DFT results

## Ta-Mo-Re compound Ta5Mo2Re (P4/mmm)
DFT (r2SCAN) results
theoretical band gap Eg: 0.00 eV

## manganese chloride Mn3Cl5 (P-3m1)
r²SCAN+U+rVV10 results
theoretical band gap Eg: 2.13 eV

## V3Nb3CN5 (Cm)
DFT (PBE) results
theoretical band gap Eg: 0.00 eV

## Hg2SO4 (Pmma)
an optimally tuned hybrid with spin-orbit coupling results
theoretical band gap Eg: 4.17 eV

## AlBNP (P3m1), -1.5% axial strain along [1-100] at fixed cross-section
hybrid DFT (HSE06) results
theoretical band gap Eg: 1.82 eV

## scandium zirconium oxide Sc2ZrO5 (P-1), start: r²SCAN
GW (G0W0@r²SCAN) results
theoretical band gap Eg: 6.06 eV

## AuBaAs (P-6m2)
WC results
theoretical band gap Eg: 0.00 eV

## Ba2CuO2Cl (R-3m), +1.5% axial strain along [0001] at fixed cross-section
rVV10 results
theoretical band gap Eg: 2.28 eV

## sodium magnesium titanium sulfide Na2MgTiS4 (I-4)
r²SCAN+rVV10 results
theoretical band gap Eg: 2.62 eV

## cesium sodium nickel fluoride Cs2NaNiF6 (C2/m)
r²SCAN+U results
theoretical band gap Eg: 0.94 eV

## CaSeO3 (P4_1)
hybrid DFT (HSE06) results
theoretical band gap Eg: 5.45 eV

## B2AsSb (P-4m2)
hybrid DFT (HSE06) results
theoretical band gap Eg: 1.43 eV